{"compound": "IrGe13Si17P", "space_group": "Pm, #6", "method": "DFT-r2SCAN", "N_5d(E_F) of Ir in states/(eV·Ir atom)": 0.58, "N_4s(E_F) of Ge in states/(eV·Ge atom)": 0.007, "N_4p(E_F) of Ge in states/(eV·Ge atom)": 0.038, "N_3p(E_F) of Si in states/(eV·Si atom)": 0.043, "N_3p(E_F) of P in states/(eV·P atom)": 0.29}
{"compound": "Mo4AlGeC2", "space_group": "P-6m2", "method": "DFT-r2SCAN", "N_4d(E_F) of Mo in states/(eV·Mo atom)": 0.84, "N_3p(E_F) of Al in states/(eV·Al atom)": 0.15, "N_4s(E_F) of Ge in states/(eV·Ge atom)": 0.055, "N_4p(E_F) of Ge in states/(eV·Ge atom)": 0.21, "N_2p(E_F) of C in states/(eV·C atom)": 0.11}
{"compound": "La12MgCo6", "space_group": "Im-3, #204", "method": "DFT-r2SCAN", "N_5d(E_F) of La in states/(eV·La atom)": 0.74, "N_4f(E_F) of La in states/(eV·La atom)": 0.076, "N_3d(E_F) of Co in states/(eV·Co atom)": 0.65}
{"compound": "D03 Ta3W", "method": "DFT-r2SCAN", "N_5d(E_F) of Ta in states/(eV·Ta atom)": 0.87, "N_5d(E_F) of W in states/(eV·W atom)": 0.72}
{"compound": "LaPdAuSn2", "space_group": "I-4m2, #119", "method": "DFT-r2SCAN", "N_5d(E_F) of La in states/(eV·La atom)": 0.63, "N_4f(E_F) of La in states/(eV·La atom)": 0.11, "N_4d(E_F) of Pd in states/(eV·Pd atom)": 0.22, "N_5d(E_F) of Au in states/(eV·Au atom)": 0.084, "N_5s(E_F) of Sn in states/(eV·Sn atom)": 0.046, "N_5p(E_F) of Sn in states/(eV·Sn atom)": 0.30}
{"compound": "ScFe2GaC", "space_group": "Cmcm, #63", "method": "DFT-r2SCAN", "N_3d(E_F) of Sc in states/(eV·Sc atom)": 0.38, "N_3d(E_F) of Fe in states/(eV·Fe atom)": 0.71, "N_4s(E_F) of Ga in states/(eV·Ga atom)": 0.025, "N_4p(E_F) of Ga in states/(eV·Ga atom)": 0.27, "N_2p(E_F) of C in states/(eV·C atom)": 0.17}
{"compound": "Ce2PdCuSb4", "space_group": "P-4m2, #115", "method": "r²SCAN+rVV10", "N_5d(E_F) of Ce in states/(eV·Ce atom)": 0.41, "N_4f(E_F) of Ce in states/(eV·Ce atom)": 1.23, "N_4d(E_F) of Pd in states/(eV·Pd atom)": 0.28, "N_3d(E_F) of Cu in states/(eV·Cu atom)": 0.075, "N_5s(E_F) of Sb in states/(eV·Sb atom)": 0.028, "N_5p(E_F) of Sb in states/(eV·Sb atom)": 0.36}
{"compound": "La2ZnScSe5", "space_group": "Cmc21, #36", "method": "DFT-r2SCAN", "N_5d(E_F) of La in states/(eV·La atom)": 0.44, "N_4f(E_F) of La in states/(eV·La atom)": 0.17, "N_3d(E_F) of Zn in states/(eV·Zn atom)": 0.001, "N_3d(E_F) of Sc in states/(eV·Sc atom)": 0.63, "N_4p(E_F) of Se in states/(eV·Se atom)": 0.029}